Within DFT (r2SCAN), Y2Ni3PtGa2 (space group P3m1, #156) is found to have a reflectance (450 nm) of 50 %, a reflectance (550 nm) of 49 %, a reflectance (633 nm) of 59 % and a reflectance (650 nm) of 60 %. Within DFT (r2SCAN), MoNi2Pd5 (space group Pbam, #55) is found to have a reflectance (450 nm) of 69 %, a reflectance (550 nm) of 73 %, a reflectance (633 nm) of 73 % and a reflectance (650 nm) of 73 %.